First-principles data

CsTaS3 (Pna2_1, no. 33)
functional: r2SCAN+rVV10
unit cell volume: 555.4 Å³
number of atoms in the cell: 20
volume per atom: 27.77 Å³